At the r2SCAN level, GaRuY6 [P21/m] shows a mass density of 5.21 g/cm³, an E_hull (compound itself excluded from the hull) of 23 meV per atom, an atomization energy per atom of 4.56 eV per atom and a D(EF) of 0.77 per eV per atom.
According to r2SCAN, Ir4OsCoTa2 [P4/mmm] has a mass density of 19.80 g/cm³, an atomization energy per atom of 7.71 eV per atom and a D(EF) of 0.52 per eV per atom.
At the r²SCAN+rVV10 level, N2H8Br4 [Cmce] shows a mass density of 2.55 g/cm³ and an atomization energy per atom of 2.93 eV per atom.
At the r2SCAN level, BiAuAs6P8 [Pnma] shows a mass density of 4.73 g/cm³, an E_hull (compound itself excluded from the hull) of 20 meV per atom and an atomization energy per atom of 3.15 eV per atom.
According to PBEsol, hcp Tc [P63/mmc] has a mass density of 11.61 g/cm³, an avg. NN distance rNN of 2.688 angstrom, a lattice parameter a of 2.725 angstrom, a c-axis lattice parameter of 4.358 angstrom and an average Tc-site bond length (12 nearest neighbors) of 2.706 angstrom. In experiments on Tc (P63/mmc), the density is 11.5 g/cm³ (at STP) and a = 2.738, c = 4.393 Å (hcp (Mg type), 298 K).
At the r²SCAN+rVV10 level, scheelite-type MoPbO4 shows a mass density of 6.92 g/cm³, an E_hull (compound itself excluded from the hull) of -95 meV per atom and an atomization energy per atom of 5.42 eV per atom. Measurements on it find a density of 6.92 g/cm³ (wulfenite, 298 K).
At the PBE level, BaB6 [Pm-3m] shows a mass density of 4.32 g/cm³, an E_hull (compound itself excluded from the hull) of -432 meV per atom, an atomization energy per atom of 6.06 eV per atom and a D(EF) of 0.02 per eV per atom. In the lab, it shows a density of 4.36 g/cm³ (cubic, 289 K).
According to r²SCAN+rVV10, VSnCsSe4 [P21] has a mass density of 4.60 g/cm³, an E_hull (compound itself excluded from the hull) of 64 meV per atom and an atomization energy per atom of 3.73 eV per atom.
At the r2SCAN level, MgTl3OF5 [I4mm] shows a mass density of 7.85 g/cm³, an E_hull (compound itself excluded from the hull) of 106 meV per atom and an atomization energy per atom of 3.74 eV per atom.
At the r2SCAN level, Ag2F5 [P4/m] shows a mass density of 3.98 g/cm³ and a D(EF) of 0.17 per eV per atom.
At the r²SCAN+rVV10 level, CrSeBr [P42/mmc] shows a mass density of 5.09 g/cm³, an E_hull (compound itself excluded from the hull) of 25 meV per atom and an atomization energy per atom of 3.57 eV per atom.
According to PBE, HfCs2Te3 [C2/m] has a mass density of 4.14 g/cm³ and an atomization energy per atom of 3.47 eV per atom.
At the r²SCAN+rVV10 level, Ti2BeN3 [P63mc] shows a mass density of 4.49 g/cm³, an atomization energy per atom of 6.33 eV per atom and a D(EF) of 0.24 per eV per atom.
At the r2SCAN level, CeBC [C2/m] shows a mass density of 6.26 g/cm³, an atomization energy per atom of 6.41 eV per atom and a D(EF) of 0.70 per eV per atom.
According to r²SCAN+rVV10, HfIn2Cl6 [Fm-3m] has a mass density of 4.26 g/cm³, an E_hull (compound itself excluded from the hull) of -52 meV per atom and an atomization energy per atom of 3.91 eV per atom.
At the r²SCAN+rVV10 level, Ga2Zr [Cmmm] shows a mass density of 7.29 g/cm³, an E_hull (compound itself excluded from the hull) of 28 meV per atom, an atomization energy per atom of 4.65 eV per atom and a D(EF) of 0.30 per eV per atom.
According to r²SCAN+rVV10, LuTl2Cl5 [P21/m] has a mass density of 5.29 g/cm³, an E_hull (compound itself excluded from the hull) of 35 meV per atom and an atomization energy per atom of 3.91 eV per atom.
According to r²SCAN+rVV10, PdBa3O [R-3] has a mass density of 5.56 g/cm³ and an atomization energy per atom of 4.03 eV per atom.
At the r2SCAN level, InScSi2Te6 [R3] shows a mass density of 4.99 g/cm³ and an atomization energy per atom of 3.49 eV per atom.
At the r2SCAN level, Ni5CeSb3 [Cmcm] shows a mass density of 8.46 g/cm³, an E_hull (compound itself excluded from the hull) of 50 meV per atom, an atomization energy per atom of 4.27 eV per atom and a D(EF) of 0.66 per eV per atom.
According to r²SCAN+U, Ni4CuO8 [Cm] has a mass density of 5.72 g/cm³.
According to r2SCAN, FeIrGe [F-43m] has a mass density of 10.99 g/cm³, an E_hull (compound itself excluded from the hull) of 55 meV per atom, an atomization energy per atom of 5.43 eV per atom and a D(EF) of 0.20 per eV per atom.
According to PBEsol, rocksalt SrS has a mass density of 3.715 g/cm³, an avg. NN distance rNN of 2.991 angstrom, a lattice parameter a of 5.981 angstrom and an average S-site bond length (6 nearest neighbors) of 2.991 angstrom. Experimentally, it has a density of 3.643 g/cm³ and a = 6.02 Å (cubic).
At the r2SCAN level, GaCuY [Imm2] shows a mass density of 6.53 g/cm³, an E_hull (compound itself excluded from the hull) of -38 meV per atom, an atomization energy per atom of 4.20 eV per atom and a D(EF) of 0.41 per eV per atom.
At the r2SCAN level, Li3AgB2 [P3m1] shows a mass density of 3.13 g/cm³, an atomization energy per atom of 3.48 eV per atom and a D(EF) of 0.24 per eV per atom.
At the r2SCAN level, BaThN2 [P63/mmc] shows a mass density of 8.40 g/cm³, an E_hull (compound itself excluded from the hull) of -99 meV per atom and an atomization energy per atom of 5.81 eV per atom.
According to PBE, CuGe4P3 [Amm2] has a mass density of 4.48 g/cm³, an E_hull (compound itself excluded from the hull) of -9 meV per atom, an atomization energy per atom of 3.69 eV per atom and a D(EF) of 0.057 per eV per atom.
According to r²SCAN+rVV10, GaMgLiAs2 [Fdd2] has a mass density of 3.99 g/cm³, an E_hull (compound itself excluded from the hull) of 79 meV per atom and an atomization energy per atom of 3.15 eV per atom.
At the r²SCAN+rVV10 level, Pb2SiO4 [C2] shows a mass density of 6.94 g/cm³ and an atomization energy per atom of 5.17 eV per atom. When Pb2SiO4 (C2) is measured, the density is 7.62 g/cm³ (M' form, single crystal).
At the PBEsol level, MoVKO6 [Cc] shows a mass density of 3.55 g/cm³.
At the PBE level, Cr4BiAgO14 [I4] shows a mass density of 4.03 g/cm³ and an atomization energy per atom of 4.83 eV per atom.
According to r2SCAN, CuMn3Li2As3 [Pmmn] has a mass density of 4.96 g/cm³ and an atomization energy per atom of 3.36 eV per atom.